Compound  Space group  Functional  Result
ordered Mg0.5Hg0.5S  P3m1  DFT-r2SCAN  band gap's slope at 300 K -0.31 meV/K; band gap's zero point shift -108 meV; band gap's shift at 300 K -162 meV; band gap's change from 0 to 300 K -54 meV; mean electronic permittivity 5.70
zincblende BeS  -  DFT-r2SCAN  band gap's slope at 300 K -0.28 meV/K; band gap's zero point shift -185 meV; band gap's shift at 300 K -228 meV; band gap's change from 0 to 300 K -43 meV; mean electronic permittivity 4.90
IrSbTe  P2_13  DFT-r2SCAN  band gap's slope at 300 K (by thermal expansion) 0.04 meV/K; band gap's zero point shift (by thermal expansion) 6 meV; band gap's shift at 300 K (by thermal expansion) 15 meV